Simulation summary

When BaPdRhO6 (P312) (at 600 K) is calculated with DFT (r2SCAN), the median phonon MFP for thermal transport is 5.6 nm, the v_median of heat-carrying phonons is 2.6 km s⁻¹ and the median lifetime of the phonons responsible for heat conduction is 2.6 ps.
We ran r2SCAN with HSE06 band edges on a C(P) center in BaSi2P2 (P4_2mc) and found that its number of unpaired electrons (q = 0) is 1 and its number of unpaired electrons (q = -1) is 0.00.
When Ga4Ag4Mg5 (I4/m) is calculated with DFT (r2SCAN), the heat of formation is -0.06 eV atom⁻¹.
We ran HSE06 + SOC on LaP7 (P2_1/c) and found that its intrinsic thermopower along the most conductive direction at 900 K is -608 μV/K, its Seebeck coefficient α without doping (second most conductive axis, T = 900 K) is 199 μV/K and its thermoelectric power of the undoped crystal along its least conducting principal axis at 900 K is -108 μV/K.
When N3SO2F (Cc) (at 1.5 GPa) is calculated with HSE06+D3(BJ) (remark: without LO-TO splitting), the ω_max(Γ) is 2366 cm^-1.
We ran HSE06 + SOC on SnCuSbSe3 (P2_1/m) and found that its intrinsic thermopower along the most conductive direction at 300 K is -470 μV/K, its intrinsic thermopower along the most conductive direction at 600 K is 188 μV/K, its intrinsic thermopower along the most conductive direction at 900 K is 127 μV/K, its Seebeck coefficient α without doping (second most conductive axis, T = 300 K) is 317 μV/K, its Seebeck coefficient α without doping (second most conductive axis, T = 600 K) is -248 μV/K and its Seebeck coefficient α without doping (second most conductive axis, T = 900 K) is -170 μV/K.
We ran r2SCANh on HfCoYN3 (R3m) and found that its magnetic moment is 0.00 μB/atom.
When Li2InSbBr6 (R-3) is calculated with r2SCAN+rVV10, the ⟨q_Bader⟩(Li) is 0.91 e, the ⟨q_Bader⟩(In) is 0.78 e, the ⟨q_Bader⟩(Sb) is 1.42 e and the ⟨q_Bader⟩(Br) is -0.67 e.
We ran DFT (r2SCAN) on Ga8FeDy2 (P4/mmm) and found that its ⟨q_Bader⟩(Dy) is 1.35 e, its ⟨q_Bader⟩(Fe) is -0.23 e and its ⟨q_Bader⟩(Ga) is -0.31 e.
When Zr2Se3 (C2/m) is calculated with DFT (r2SCAN), the mean atomic volume is 23.2 A^3/atom.
We ran Boltzmann transport in two models of scattering (r2SCAN's bands fitted to HSE06's, with spin-orbit coupling) on BiTlS4 (Ibca) (temperature: 900, bands: hse06, doping: 19) and found that its dual-sign Seebeck coefficient at 900 K is -16 μV/K.
We ran r2SCAN+rVV10 on Si0.59Li0.3B0.11O1.5 glass (remark: a learned potential made the glass) and found that its high-frequency dielectric constant is 2.34 and its static dielectric constant ε0 is 5.60.
When Sn vacancy in tetragonal SrSnO3 (I4/mcm) is calculated with r2SCAN with HSE06 band edges, the (4−/3−) transition level above the valence band is 1.91 eV and the (4−/3−) transition level below the conduction band is 1.57 eV.
We ran DFT (r2SCAN) on BiTa2Zr4Sb (P4/mmm) (SL with (m, n) = (1, 1)) and found that its heat of formation is -0.28 eV atom⁻¹.
When PuY4Se5 (Immm) is calculated with DFT (r2SCAN), the shortest Y–Se distance is 2.86 angstrom and the shortest Pu–Se distance is 2.90 angstrom.
When Mg3Ga4Al2 (C2/m) is calculated with DFT (r2SCAN), the stiffness coefficient c46 is -6.3 GPa.
We ran HSE06 + SOC on TiZr3S8 (R-3m) and found that its 900 K thermoelectric power (TEP) without doping is -2 μV/K.
When Pd5Al (Pnma) is calculated with DFT (PBEsol), the intraband plasma frequency Ωp is 4.5 eV, the rms Fermi velocity √⟨v_F²⟩ is 0.43 ×10⁶ m/s, the logarithmic average phonon frequency ω_log is 15 meV, the Allen–Dynes root-mean-square phonon frequency ω2 is 17 meV, the product λ⟨ω²⟩ of electron-phonon coupling strength and mean-square phonon energy is 55 meV² and the median phonon energy weighted by α²F(ω)/ω is 15 meV.
We ran DFT (r2SCAN) on TcCsF8 (P4/nmm) and found that its Vzz(Cs) is 7.40 ×10²¹ V/m², its cesium electric field gradient (EFG) asymmetry parameter is 0.00, its absolute value of the nuclear quadrupole coupling constant of cesium is 0.614 MHz, its highest ν_NQR(Cs) is 0.132 MHz, its Vzz(Tc) is 10.5 ×10²¹ V/m² and its technetium electric field gradient (EFG) asymmetry parameter is 0.00.
When a v(Sn)⁰ center in Sn3Sr (R-3m) (Wyck. 18h, x/a = 0.16, y/b = 0.84, z/c = 0.05, Sn-rich chemical potentials) is calculated with DFT (r2SCAN), the energy of formation is 0.42 eV.
When AgLa2Se (Cmcm) is calculated with r2SCAN+rVV10, the stiffness coefficient c11 is 94.2 GPa, the stiffness coefficient c12 is 29.0 GPa, the stiffness coefficient c13 is 69.6 GPa, the stiffness coefficient c22 is 103 GPa, the stiffness coefficient c23 is 40.5 GPa and the stiffness coefficient c33 is 95.7 GPa.
We ran DFT (r2SCAN) on Zn4Pt2Y3 (C2/m) and found that its g(EF) is 0.61 per eV per atom.
We ran hybrid DFT (HSE06) on a C(i) center in 4H-SiC and found that its (1+/2+) double donor level above the valence band is 0.99 eV, its (1+/2+) double donor level below the conduction band is 2.15 eV, its (0/1+) donor level above the valence band is 1.56 eV, its (0/1+) donor level below the conduction band is 1.58 eV, its (1−/0) acceptor level above the valence band is 2.54 eV and its (1−/0) acceptor level below the conduction band is 0.60 eV.
When Rb2TeCl4Br2 (I4/mmm) is calculated with DFT (PBEsol), the reciprocal of the direction-averaged inverse hole effective mass is 1.259 m_0.
When C17H15BF2N2O2 (P-1) is calculated with r2SCAN+rVV10, the computed lowest direct bandgap is 1.94 eV.
When interstitial Ag in BiTaO4 (Pnna) is calculated with r2SCAN, against HSE06's band edges, the donor depth below Ec is 1.14 eV, the acceptor transition level relative to the valence band maximum is 3.31 eV and the deepest defect energy level (above the VBM or below the CBM, whichever is closer) is 1.47 eV.
We ran DFT (r2SCAN) on PdTeSe2 (P2/c) and found that its reflectivity for light of wavelength 450 nm is 60 %, its reflectivity for light of wavelength 550 nm is 65 %, its reflectivity for light of wavelength 633 nm is 64 % and its reflectivity for light of wavelength 650 nm is 64 %.
When HfMgN2 (R-3m) is calculated with DFT (r2SCAN), the absolute value of the nuclear quadrupole coupling constant of hafnium is 424 MHz, the highest ν_NQR(Hf) is 90.9 MHz, the Vzz(N) is 0.10 ×10²¹ V/m², the nitrogen electric field gradient (EFG) asymmetry parameter is 0.00, the absolute value of the nuclear quadrupole coupling constant of nitrogen is 0.049 MHz and the highest ν_NQR(N) is 0.037 MHz.
When P63/mmc Na3As(0001) on Fm-3m Xe(111) is calculated with r2SCAN+rVV10, the work of separation W_sep is 0.123 J/m², the shortest nearest-neighbour distance across the interface is 3.47 angstrom and the potential step due to the interface dipole is 0.153 eV.
We ran r2SCAN+rVV10 on Y3P2Te (P6_3/mmc) and found that its heat of formation is -1.87 eV atom⁻¹.
When BaMnGe (P4/nmm) (-3% biaxial strain in the (100) plane) is calculated with DFT (PBEsol) (remark: doubtful: this method may have relaxed the cell to another structure than the given one; without LO-TO splitting), the ω_max(Γ) is 282 cm^-1.
When Ni3PtO6 (R3) is calculated with DFT (PBEsol) (remark: not the ground state), the mean atomic volume is 9.5 A^3/atom.